Simulation summary

Within r2SCAN, tetragonal NaAgBi2S4 (No. 119) is found to have an E_above_hull of 34 meV per atom, an atomization energy per atom of 3.11 eV atom⁻¹, a mass density of 6.14 g/cm³ and an energy of formation including the spin-orbit interaction of -0.486 eV atom⁻¹.
cubic Ra2LuNpO6 (No. 225) was studied in r2SCAN, where its E_above_hull equals 0.0 meV per atom, its atomization energy per atom equals 6.27 eV atom⁻¹, its mass density equals 9.63 g/cm³ and its energy of formation including the spin-orbit interaction equals -3.421 eV atom⁻¹.
Within r²SCAN+rVV10, rhombohedral Rb4Pr3BiS8 (No. 166) (remark: 4f levels left out) is found to have an E_above_hull of 0.0 meV per atom, a mass density of 4.36 g/cm³ and an energy of formation including the spin-orbit interaction of -1.801 eV atom⁻¹.
Within r²SCAN+U+rVV10, monoclinic MnRe2O8 (No. 12) is found to have an E_above_hull of 0.0 meV per atom, a mass density of 5.78 g/cm³ and an energy of formation including the spin-orbit interaction of -1.874 eV atom⁻¹. Experimentally, MnRe2O8 (phase not stated) has a density of 5.12 g/cm³.
orthorhombic RbLa2CuSe4 (No. 63) was studied in r²SCAN+rVV10, where its E_above_hull equals 0.0 meV per atom, its atomization energy per atom equals 4.85 eV atom⁻¹ and its mass density equals 5.31 g/cm³.
tetragonal MgCdZn2Te4 (No. 121) was studied in r²SCAN+rVV10, where its E_above_hull equals 17 meV per atom, its atomization energy per atom equals 2.70 eV atom⁻¹, its mass density equals 5.22 g/cm³ and its energy of formation including the spin-orbit interaction equals -0.628 eV atom⁻¹.
monoclinic BaSrCoO4 (No. 11) was studied in r²SCAN+U, where its E_above_hull equals 50 meV per atom and its mass density equals 4.93 g/cm³.
Within r2SCAN, MgSiF6 (R-3) is found to have an E_above_hull of 0.0 meV per atom, an atomization energy per atom of 5.07 eV atom⁻¹ and a mass density of 3.08 g/cm³.
Within r2SCAN, FrNaF2 (P4/nmm) is found to have an E_above_hull of 20 meV per atom, a mass density of 5.76 g/cm³ and an energy of formation including the spin-orbit interaction of -2.838 eV atom⁻¹.
In3PaBr7 (Cm) was studied in r²SCAN+rVV10, where its E_above_hull equals 43 meV per atom, its atomization energy per atom equals 3.43 eV atom⁻¹, its mass density equals 4.92 g/cm³ and its energy of formation including the spin-orbit interaction equals -1.133 eV atom⁻¹.
rhombohedral GeSe (No. 166) was studied in r²SCAN+rVV10, where its E_above_hull equals 0.0 meV per atom, its atomization energy per atom equals 3.62 eV atom⁻¹ and its mass density equals 5.30 g/cm³. Experimentally, GeSe (Pnma) has a cohesive energy of 642 kJ/mol (heats of formation). Experimentally, GeSe (orthorhombic, Pnma) has a density of 5.6 g/cm³ (298 K).
monoclinic Rb3TlS3 (No. 12) was studied in r²SCAN+rVV10, where its E_above_hull equals 0.0 meV per atom, its atomization energy per atom equals 3.08 eV atom⁻¹, its mass density equals 3.90 g/cm³ and its energy of formation including the spin-orbit interaction equals -1.064 eV atom⁻¹.